Computed values

LaCo3Sn2 [P63/mmc] by DFT-r2SCAN → calculated band gap including spin-orbit coupling 0.00 eV
actinium palladium arsenide (AcPdAs) [P63/mmc, #194] by DFT-r2SCAN → calculated band gap including spin-orbit coupling 0.00 eV
La7Pt2In2 [Imm2] by DFT-r2SCAN → calculated band gap including spin-orbit coupling 0.00 eV
intermetallic Ti3Ru4Sn [Pmmm, #47] by DFT-HSE06 → calculated band gap including spin-orbit coupling 0.00 eV
Mg14HgCdO16 [P4/mmm] by DFT-HSE06 → calculated band gap including spin-orbit coupling 2.82 eV, mass per unit volume 4.73 g cm⁻³, ΔE vs. competing phases 95 meV atom⁻¹
intermetallic CaAu4InGa2 [R-3m, #166] by DFT-r2SCAN → calculated band gap including spin-orbit coupling 0.00 eV
LaIn2Bi3 [Cmmm] by r2SCAN+rVV10 → calculated band gap including spin-orbit coupling 0.00 eV
thallium cerium palladium selenide (TlCePdSe3) [P21/m, #11] by DFT-HSE06 → calculated band gap including spin-orbit coupling 0.00 eV
Sr2NiIrZn6 [R-3m] by DFT-r2SCAN → calculated band gap including spin-orbit coupling 0.00 eV
intermetallic Ca4AuInPb2 [R-3m, #166] by DFT-HSE06 → calculated band gap including spin-orbit coupling 0.00 eV
cesium rubidium potassium bromide (Cs4RbK3Br8) [R-3m, #166] by DFT-HSE06 → calculated band gap including spin-orbit coupling 5.36 eV
palladium platinum telluride (PdPtTe3) [R-3m, #166] by DFT-HSE06 → calculated band gap including spin-orbit coupling 0.00 eV
sodium protactinium uranium sulfide (Na4PaU3S8) [R-3m, #166] by DFT-r2SCAN → calculated band gap including spin-orbit coupling 0.00 eV
Fr2TlBr4 [I4/mmm] by r2SCAN+rVV10 → calculated band gap including spin-orbit coupling 0.00 eV
BiCuSe3 [C2/m] by DFT-HSE06 → calculated band gap including spin-orbit coupling 0.00 eV
intermetallic Sr6Rh2Sn [Immm, #71] by DFT-r2SCAN → calculated band gap including spin-orbit coupling 0.00 eV